When Cd3SiO5 (space group P4/nmm) is calculated with MACE-MPA-0+D3(BJ) (machine-learned potential), the volume of the unit cell is 236.9 Å³ and the number of atoms in the cell is 18.
When Nb2Mn (space group I4/mmm) is calculated with OFR2, the unit cell volume (6 atoms) is 91.88 Å³.
We ran BEEF-vdW on hcp In and found that its volume of the unit cell (2 atoms) is 57.97 Å³ and its volume per atom is 28.99 Å³.
We ran PET-OMat-S (machine-learned potential) on B2NP (space group R3m) and found that its unit cell volume (hexagonal axes) is 105.6 Å³ and its number of formula units Z is 3.